Calculated properties

## Al<sub>2</sub>CuRh<sub>4</sub>Fe [#123]
r2SCAN meta-GGA results
mean Bader charge (Fe): 0.76 e
mean Bader charge (Rh): -1.23 e
mean Bader charge (Cu): 0.17 e
mean Bader charge (Al): 2.00 e

## Ti<sub>4</sub>O (011) [#47], terminated by 2 Ti over Ti<sub>2</sub>O
r2SCAN meta-GGA results
work function: 4.0 eV

## ZrMnO<sub>3</sub> (0001) [#148]
r2SCAN meta-GGA results
surface ionization energy: 4.5 eV

## Ru<sub>6</sub>Ti<sub>6</sub>AsP<sub>5</sub> [#189], spin-orbit: if heavy
anisotropic Eliashberg theory in r2SCAN results
superconducting temperature by anisotropic Eliashberg theory in r2SCAN, with any correction for spin-orbit coupling: 29.1 K